DFT results

With r2SCAN+U, we obtain for MnPdAsO6 [C2/c] (remark: elastically unstable) an elastic constant (C44) of 31.6 GPa, an elastic constant (C55) of 75.9 GPa, an elastic constant (C66) of 93.3 GPa, an elastic constant (C15) of 7.8 GPa, an elastic constant (C25) of 6.4 GPa and an elastic constant (C35) of 11.5 GPa. Calculations on WMg2CuO6 [P21/c] with DFT (r2SCAN) yield an elastic constant (C44) of 72.1 GPa, an elastic constant (C55) of 79.8 GPa, an elastic constant (C66) of 79.8 GPa, an elastic constant (C15) of -23.6 GPa, an elastic constant (C25) of -6.8 GPa and an elastic constant (C35) of 5.2 GPa. With DFT (r2SCAN), we obtain for Pd2KF5 [Pnma] an elastic constant (C44) of 25.4 GPa, an elastic constant (C55) of 7.0 GPa and an elastic constant (C66) of 11.0 GPa. With DFT (r2SCAN), we obtain for Bi3Se5O14F [P21] an elastic constant (C11) of 69.0 GPa, an elastic constant (C12) of 19.2 GPa, an elastic constant (C13) of 20.6 GPa, an elastic constant (C22) of 56.7 GPa, an elastic constant (C23) of 15.5 GPa and an elastic constant (C33) of 45.5 GPa. Calculations on Ru2Sc2C3 [C2/m] with DFT (r2SCAN) yield an elastic constant (C46) of -3.8 GPa. With DFT (r2SCAN), we obtain for PdCo3Sb12 [R-3] an elastic constant (C11) of 155 GPa, an elastic constant (C12) of 50.8 GPa, an elastic constant (C13) of 55.3 GPa, an elastic constant (C33) of 147 GPa, an elastic constant (C44) of 60.6 GPa and an elastic constant (C14) of -8.7 GPa. Calculations on Zn4Mg2Ba3 [C2/m] with DFT (r2SCAN) yield an elastic constant (C44) of 12.9 GPa, an elastic constant (C55) of 9.8 GPa, an elastic constant (C66) of 16.9 GPa, an elastic constant (C15) of 0.4 GPa, an elastic constant (C25) of -1.2 GPa and an elastic constant (C35) of 2.3 GPa. With r2SCAN+rVV10, we obtain for TaNi2TeSe [Pnma] an elastic constant (C11) of 177 GPa, an elastic constant (C12) of 90.6 GPa, an elastic constant (C13) of 9.4 GPa, an elastic constant (C22) of 155 GPa, an elastic constant (C23) of 30.0 GPa and an elastic constant (C33) of 47.4 GPa. With r2SCAN+U, we obtain for MgTi2O4 [P1] an elastic constant (C24) of -3.8 GPa, an elastic constant (C25) of -0.2 GPa, an elastic constant (C26) of 0.7 GPa, an elastic constant (C34) of -4.9 GPa, an elastic constant (C35) of 0.7 GPa and an elastic constant (C36) of 0.0 GPa. Calculations on Co4Zr3Sc [Pmmm] with DFT (r2SCAN) yield an elastic constant (C11) of 227 GPa, an elastic constant (C12) of 77.2 GPa, an elastic constant (C13) of 77.1 GPa, an elastic constant (C22) of 220 GPa, an elastic constant (C23) of 86.2 GPa and an elastic constant (C33) of 219 GPa. Calculations on GaIrSrBa [R3m] with r2SCAN+rVV10 yield an elastic constant (C11) of 63.1 GPa, an elastic constant (C12) of 39.6 GPa, an elastic constant (C13) of 9.5 GPa, an elastic constant (C33) of 29.7 GPa, an elastic constant (C44) of 3.0 GPa and an elastic constant (C14) of 1.5 GPa. Calculations on IrGaSrO5 [C2/c] with DFT (r2SCAN) (remark: elastically unstable) yield an elastic constant (C11) of 172 GPa, an elastic constant (C12) of 76.5 GPa, an elastic constant (C13) of 67.7 GPa, an elastic constant (C22) of 250 GPa, an elastic constant (C23) of 93.8 GPa and an elastic constant (C33) of 205 GPa.